According to r²SCAN, the 193Ir Mössbauer spectrum of Ti4NbIr (space group C2/m) has an Ir IS vs. Ir metal of 1.94 mm/s.